Simulation summary

PBEsol gives Zr2MoGe2 (P4/mbm) a unit cell volume (10 atoms) of 174.5 Å³.

HSE06 predicts that Sc2LiGa2 (P4/mbm) has a unit cell volume of 193.5 Å³ and a number of formula units Z of 2.

PET-OMat-S (machine-learned potential) predicts that ordered Hf$_{0.5}$Ti$_{0.5}$Al (Cmmm) has a unit cell volume of 140.1 Å³, a number of atoms in the cell of 8 and a volume per atom of 17.51 Å³.

r2SCAN gives CaLi$_2$I$_4$ (Cmmm) a unit cell volume of 469.5 Å³ and a number of formula units Z of 2.

r2SCAN gives Hf$_3$CaN$_4$ (P6$_3$/mmc) a unit cell volume of 195.8 Å³ and a number of atoms in the cell of 16.

MACE-MPA-0 (machine-learned potential) gives UZnBa$_2$O$_6$ (Fm$\bar{3}$m) a unit cell volume of 616.1 Å³ and a number of formula units Z of 4.

MACE-MPA-0 (machine-learned potential) gives ZnAuCsTe$_2$ (Cmme) a unit cell volume of 741.3 Å³ and a number of formula units Z of 4.

WC predicts that InAu (P6$_3$/mmc) has a unit cell volume (4 atoms) of 88.88 Å³ and a volume per atom of 22.22 Å³.

r2SCAN gives AlZnAg$_2$Y$_4$ (R$\bar{3}$m) a unit cell volume (hexagonal axes, 24 atoms) of 568.6 Å³.

PBEsol predicts that ordered PbHf$_{0.5}$Ti$_{0.5}$O$_3$ (Pmm2) (remark: doubtful) has a unit cell volume of 133.1 Å³, a number of atoms in the cell of 10 and a volume per atom of 13.31 Å³.

SCAN gives MoWLa$_2$N$_6$ (Pmm2) a unit cell volume of 136.0 Å³, a number of formula units Z of 1 and a volume per atom of 13.60 Å³.

SCAN gives trigonal trimagnesium dibismuthide a unit cell volume of 138.1 Å³, a number of formula units Z of 1 and a volume per atom of 27.61 Å³.